With r2SCAN meta-GGA, we obtain for Na2HgIn3 in Pmm2 an unscreened plasma frequency of 5.37 eV, a Fermi-surface rms average of vF of 9.47 ×10⁵ m/s, a resistivity–mean free path product (ρλ) of 17.6 ×10⁻¹⁶ Ω m², a minimum plasma energy ħω_p of 3.56 eV, a maximum plasma frequency of 7.58 eV and a best-axis ρλ of 10.2 ×10⁻¹⁶ Ω m². With SevenNet-0 (machine-learned potential), we obtain for magnesium metagermanate in #146 (R3 ordering, 88% unlike pairs) a polycrystalline shear modulus in the Voigt-Reuss-Hill approximation of 87.92 GPa, a Young's modulus (Voigt–Reuss–Hill average) of 224.8 GPa, a highest Γ-point phonon frequency of the simulation cell of 711.8 1/cm, a total energy minus that of the R-3 configuration in which 25% of pairs are unlike of 78.66 meV per atom, a νH of 0.279 and an aggregate compressional wave velocity VP of 7.682 km/s. In the lab, MgGeO3 (ilmenite structure, R-3) shows a longitudinal speed of sound of 7.97 km/s (polycrystal). Calculations on MgBi2F8 in #12 with DFT (PBEsol) yield an effective mass of electrons of 1.40 m₀. Calculations on AgAuCl4 in C2/c with r2SCAN+D3(BJ) yield a lowest zone-centre optic mode frequency (negative when imaginary) of 25.78 1/cm. Calculations on defect chalcopyrite HgIn2Te4 (based on the r²SCAN-rVV10 crystal structure) with evGW0 yield a calculated Eg of 1.52 eV. In experiments on it, the band gap is 0.86 eV (defect chalcopyrite, 298 K, structure assignment uncertain). Calculations on the (10-10) surface of CaNi2Ga in P63/mmc (7.1 Å film) with vdW-DF3-opt1 yield a calculated Eg of 0.00 eV. Calculations on PdSiTe2 in #122 with HSE06+D3 yield a calculated minimum direct band gap of 0.42 eV, a D_calc of 6.27 g/cc and an energy relative to the most stable decomposition products of 312 meV per atom. With r2SCAN+SOC, we obtain for CsScGe2Br8 in #147 a hole-band spin splitting of 0.00 meV, a valence-band spin-splitting coefficient α of 0.00 eV Å, a CB spin splitting of 0.00 meV and a linear spin-splitting coefficient of the conduction band of 0.00 eV Å. Calculations on barium replacing hafnium (BaHf) in m-hafnium oxide with PBE0 (remark: the host may rearrange around Ba_Hf(0)) yield a metastable charge-state transition level (-/0) referenced to the VBM of 2.01 eV. Calculations on Co2HfSi in Fm-3m (compare: mixture) with DFT-LDA yield a LDA equilibrium volume of 12.31 Å³ per atom, an E_f (LDA) of -0.633 eV atom⁻¹ and a maximum atomic moment m_max within the LDA of 0.56 Bohr magnetons. With HSE06 hybrid DFT, we obtain for a carbon interstitial (C(i)) in O60Y40 glass (remark: this method missed its lab check; a learned potential made the glass) a standard deviation of the vertical -1 → 0 trap level above the valence band edge, taken over sites of 0.13 eV, a standard deviation of the vertical -1 → -2 trap level above the valence band edge, taken over sites of 0.30 eV, a standard deviation of the vertical -2 → -1 trap level above the valence band edge, taken over sites of 0.19 eV, a standard deviation of the vertical -3 → -2 trap level above the valence band edge, taken over sites of 0.31 eV, a standard deviation of the vertical -3 → -4 trap level above the valence band edge, taken over sites of 0.43 eV and a standard deviation of the vertical -4 → -3 trap level above the valence band edge, taken over sites of 0.33 eV. Calculations on PbZrS3 in #221 with DFT-LDA yield a lowest zone-centre optic mode frequency (negative when imaginary) of -130.9 1/cm.